Crystal, Space group, Theory, Result
C14H24Cl12MnN8Nb6, Fm-3m, r²SCAN+rVV10 shifted to the HSE06 gap, absorption coefficient at 589 nm from direct transitions 63 per μm; ideal PCE at 0.5 μm absorber thickness (direct transitions only) 9.5 %
Ta3InC2, P63/mmc, DFT-r2SCAN, density of electronic states at εF 0.11 per eV per atom